crystal  symmetry  theory  remark  B/G ratio  longitudinal wave velocity [km s⁻¹]  transverse sound velocity [km s⁻¹]  Debye-averaged speed of sound [km s⁻¹]  Debye temperature θ_D [K]  κ_L,min [W/mK]
Hf4WZn3  P4/mmm  r2SCAN meta-GGA  metallic, and in good metals electrons carry most of the heat  2.09  4.16  2.25  2.51  285  0.70
Li3Nb6O11  P-3m1  r2SCAN meta-GGA  -  1.88  6.27  3.50  3.90  512  1.4
isokite (CaMg(PO4)F)  -  r2SCAN meta-GGA  -  2.22  7.10  3.77  4.21  558  1.6
La5As4Te  Immm  r2SCAN+rVV10  metallic, and in good metals electrons carry most of the heat  1.68  4.51  2.60  2.88  276  0.56
ordered Ga0.875Al0.125Sb  F-43m  r2SCAN+rVV10  -  1.63  4.34  2.52  2.80  273  0.56
YbRhB4  Pbam  r2SCAN meta-GGA  metallic, and in good metals electrons carry most of the heat  1.31  6.96  4.28  4.72  654  1.9
LaInAl  Immm  r2SCAN meta-GGA  metallic, and in good metals electrons carry most of the heat  1.38  4.58  2.79  3.08  303  0.62
Li7Sn3  P21/m  r2SCAN meta-GGA  metallic, and in good metals electrons carry most of the heat  1.25  4.23  2.64  2.90  329  0.76